Crystal & Space group & Functional & Spin moment of vanadium [μ_B] \\
\hline
CdI2-type VCl2 & P-3m1 & PBE & 2.32 \\
A15 V$_{3}$Ge & Pm$\bar{3}$n & PBE & 0.00 \\